Calculated properties

When CrB-type MnB is calculated with r²SCAN, the formation energy relative to the convex hull is 11 meV/atom, the cohesive energy (E_coh) is 5.17 eV atom⁻¹, the N(E_F) is 0.31 per eV per atom, the γ_bare is 1.46 mJ/(mol K²) and the crystallographic density D_x is 6.54 g/cm³. Measurements on MnB (Pnma) find a Sommerfeld coefficient of 5.48 mJ/(mol K²) and a density of 6.2 g/cm³ (288 K). When RuW2B2 (P4/mbm, #127) is calculated with PBEsol+DMFT, the electronic specific-heat coefficient γ is 8.220 mJ/(mol K²). We ran r2SCAN+U on Ce3O4Te (P4/mmm, #123) and found that its formation energy relative to the convex hull is 0.0 meV/atom, its N(E_F) is 0.89 per eV per atom, its γ_bare is 16.88 mJ/(mol K²), its crystallographic density D_x is 6.89 g/cm³ and its density of states at the Fermi level with spin-orbit coupling is 0.90 per eV per atom. When NbBAsO (P4/nmm, #129) is calculated with PBEsol+DMFT, the electronic specific-heat coefficient γ is 6.496 mJ/(mol K²). When GaCl2 (Pnna, #52) is calculated with r2SCAN+rVV10, the vibrational contribution to the entropy at 50 K is 1.02 k_B per atom, the vibrational contribution to the entropy at 100 K is 2.25 k_B per atom, the vibrational contribution to the entropy at 200 K is 3.90 k_B per atom, the vibrational contribution to the entropy at 298 K is 4.99 k_B per atom, the vibrational contribution to the entropy at 600 K is 7.01 k_B per atom and the vibrational contribution to the entropy at 1000 K is 8.53 k_B per atom. We ran r2SCAN+rVV10 on Cs3Er2I9 (P63/mmc) and found that its vibrational contribution to the entropy at 50 K is 246 J/(mol K), its vibrational contribution to the entropy at 100 K is 448 J/(mol K), its vibrational contribution to the entropy at 200 K is 676 J/(mol K), its vibrational contribution to the entropy at 298 K is 813 J/(mol K), its vibrational contribution to the entropy at 600 K is 1056 J/(mol K) and its vibrational contribution to the entropy at 1000 K is 1233 J/(mol K). We ran PBEsol+DMFT on AlSnCo2Ir2Hf2 (P-4m2, #115) and found that its electronic specific-heat coefficient γ is 50.104 mJ/(mol K²). When Nb3SiC (Cmcm, #63) is calculated with r²SCAN, the formation energy relative to the convex hull is 0.0 meV/atom, the cohesive energy (E_coh) is 7.03 eV atom⁻¹, the N(E_F) is 0.44 per eV per atom, the γ_bare is 5.20 mJ/(mol K²) and the crystallographic density D_x is 7.35 g/cm³.